DFT results

[Boltzmann equation in r²SCAN, with Rb's mass set to 132.9] HfO12Rb2Te3 [R-3m, No. 166], temperature: 300, mass of: Rb, mass: 132.9: average lattice thermal conductivity at 300 K (BTE, r2SCAN) with the atomic mass of one element changed = 2.66 W/(m K), maximum directional κL at 300 K from the r2SCAN phonon Boltzmann transport equation with one element's mass modified = 2.89 W/(m K), r2SCAN BTE phonon thermal conductivity κph in the direction of poorest heat conduction at 300 K, with one element assigned a different mass = 2.19 W/(m K), lattice thermal conductivity anisotropy κ_max/κ_min at 300 K with one element's mass changed (BTE, r2SCAN) = 1.32, direction-averaged κL at 300 K without isotope scattering (r2SCAN phonon BTE, modified atomic mass for one element) = 2.68 W/(m K), mean phonon Γ/ω at 300 K (r2SCAN BTE, atomic mass of one species altered) = 2.97 %
[Boltzmann equation in r²SCAN, with Mg's mass set to 70] ordered MgSe0.8S0.2 [Cmc21, No. 36], temperature: 300, mass of: Mg, mass: 70.0: average lattice thermal conductivity at 300 K (BTE, r2SCAN) with the atomic mass of one element changed = 9.35 W/(m K), maximum directional κL at 300 K from the r2SCAN phonon Boltzmann transport equation with one element's mass modified = 10.47 W/(m K), r2SCAN BTE phonon thermal conductivity κph in the direction of poorest heat conduction at 300 K, with one element assigned a different mass = 8.09 W/(m K), lattice thermal conductivity anisotropy κ_max/κ_min at 300 K with one element's mass changed (BTE, r2SCAN) = 1.29, direction-averaged κL at 300 K without isotope scattering (r2SCAN phonon BTE, modified atomic mass for one element) = 9.76 W/(m K), mean phonon Γ/ω at 300 K (r2SCAN BTE, atomic mass of one species altered) = 0.94 %
[Boltzmann equation in r²SCAN, with Te's mass set to 79] AlCuMg2Te4 [I-42m, No. 121], temperature: 300, mass of: Te, mass: 79.0: average lattice thermal conductivity at 300 K (BTE, r2SCAN) with the atomic mass of one element changed = 6.57 W/(m K), maximum directional κL at 300 K from the r2SCAN phonon Boltzmann transport equation with one element's mass modified = 6.76 W/(m K), r2SCAN BTE phonon thermal conductivity κph in the direction of poorest heat conduction at 300 K, with one element assigned a different mass = 6.21 W/(m K), lattice thermal conductivity anisotropy κ_max/κ_min at 300 K with one element's mass changed (BTE, r2SCAN) = 1.09, direction-averaged κL at 300 K without isotope scattering (r2SCAN phonon BTE, modified atomic mass for one element) = 6.70 W/(m K), mean phonon Γ/ω at 300 K (r2SCAN BTE, atomic mass of one species altered) = 1.35 %
[Boltzmann equation in r²SCAN+rVV10, with O's mass set to 21.1] alpha-BeO, temperature: 300, grain: 20, mass of: O, mass: 21.1: average lattice thermal conductivity at 300 K (BTE, r2SCAN) with the atomic mass of one element changed = 290.55 W/(m K), maximum directional κL at 300 K from the r2SCAN phonon Boltzmann transport equation with one element's mass modified = 291.81 W/(m K), r2SCAN BTE phonon thermal conductivity κph in the direction of poorest heat conduction at 300 K, with one element assigned a different mass = 288.04 W/(m K), lattice thermal conductivity anisotropy κ_max/κ_min at 300 K with one element's mass changed (BTE, r2SCAN) = 1.01, direction-averaged κL at 300 K without isotope scattering (r2SCAN phonon BTE, modified atomic mass for one element) = 296.02 W/(m K), mean phonon Γ/ω at 300 K (r2SCAN BTE, atomic mass of one species altered) = 0.20 %
[Boltzmann equation in r²SCAN, with Si's mass set to 74] P4SiSnZn2 [I-4, No. 82], temperature: 300, mass of: Si, mass: 74.0: average lattice thermal conductivity at 300 K (BTE, r2SCAN) with the atomic mass of one element changed = 32.06 W/(m K), maximum directional κL at 300 K from the r2SCAN phonon Boltzmann transport equation with one element's mass modified = 32.69 W/(m K), r2SCAN BTE phonon thermal conductivity κph in the direction of poorest heat conduction at 300 K, with one element assigned a different mass = 30.79 W/(m K), lattice thermal conductivity anisotropy κ_max/κ_min at 300 K with one element's mass changed (BTE, r2SCAN) = 1.06, direction-averaged κL at 300 K without isotope scattering (r2SCAN phonon BTE, modified atomic mass for one element) = 34.27 W/(m K), mean phonon Γ/ω at 300 K (r2SCAN BTE, atomic mass of one species altered) = 0.79 %